Calculated properties

crystal	symmetry	theory	energy above hull (E_hull) [meV/atom]	crystal binding energy relative to isolated atoms [eV per atom]	electronic density of states at the Fermi level N(EF) [per eV per atom]	band value of the electronic specific heat coefficient [mJ/(mol K²)]	mass per unit volume [g/cm^3]
Zr6PdZn5	Immm	DFT (r2SCAN)	48	4.13	0.60	17.0	7.35
MgTi₂V	P4/mmm	DFT (r2SCAN)	79	3.86	0.63	5.96	3.99